{"compound": "Al4Co5Mn", "space_group": "R-3m", "method": "DFT-r2SCAN", "bulk modulus [GPa]": 188}
{"compound": "cubic Mg2Ge(110)/orthorhombic Ba3P4(100), lattice match 2", "method": "r2SCAN+rVV10 with HSE06 band edges", "valence offset (film less substrate) [eV]": 0.477, "conduction offset (film less substrate) [eV]": -0.172}
{"compound": "Ca2O", "space_group": "P42/mnm", "method": "DFT-r2SCAN", "shear modulus [GPa]": 26, "Young's modulus [GPa]": 67}
{"compound": "MgAgAl", "space_group": "Cmcm", "system": "on the lattice of MgCuAl", "method": "DFT-PBEsol", "density of states within about 0.2 eV of the Fermi level [states/eV per atom]": 0.281, "Drude plasma energy (mean over directions) [eV]": 6.600, "resistivity times mean free path, ρλ (mean over directions) [10⁻¹⁶ Ω m²]": 11.47}
{"compound": "(1 0 0) GaNb5Sb2 surface", "space_group": "I4/mcm", "system": "Nb termination above Sb", "method": "DFT-r2SCAN", "work function [eV]": 4.18}
{"compound": "InPdSrBa", "space_group": "R3m", "method": "r2SCAN+rVV10", "electrons per atom (filled shells, Ba 5p)": 6.0, "band centre from the Fermi level (filled shells, Ba 5p) [eV]": -14.25, "electrons per atom (filled shells, Pd 4d)": 9.5, "band centre from the Fermi level (filled shells, Pd 4d) [eV]": -2.81, "electrons per atom (filled shells, In 5s)": 1.6, "band centre from the Fermi level (filled shells, In 5s) [eV]": -5.46}
{"compound": "CuP2O6", "space_group": "C2/c", "method": "r2SCAN+U", "formation energy [eV per atom]": -2.05}
{"compound": "In3Mg2Sr2", "space_group": "Cmcm", "method": "DFT-r2SCAN", "colour CIELAB (L*)": 83, "colour CIELAB (a*)": -4, "colour CIELAB (b*)": 3, "colour CIELAB (C*)": 5}